{"formula": "trigonal RbNaTeCl₆", "sg": "P312, #149", "xc": "r2SCAN+rVV10 shifted to the HSE06 gap", "optical absorption edge at 1 μm⁻¹ (direct transitions only) [eV]": 3.91, "calculated absorption onset energy minus bandgap [eV]": 0.04, "optical absorption edge at 10 μm⁻¹ (direct transitions only) [eV]": 3.96, "linear absorption coefficient (direct transitions, 589 nm) [per μm]": 0.00, "theoretical maximum power conversion efficiency of a 0.5 μm thick solar cell from direct absorption [%]": 0.1}
{"formula": "CoBr2·2H2O", "sg": "C2/m", "xc": "r2SCAN+U+rVV10 shifted to the HSE06 gap", "optical absorption edge at 1 μm⁻¹ (direct transitions only) [eV]": 4.63, "calculated absorption onset energy minus bandgap [eV]": 0.67, "optical absorption edge at 10 μm⁻¹ (direct transitions only) [eV]": 5.06, "linear absorption coefficient (direct transitions, 589 nm) [per μm]": 0.00, "theoretical maximum power conversion efficiency of a 0.5 μm thick solar cell from direct absorption [%]": 0.0}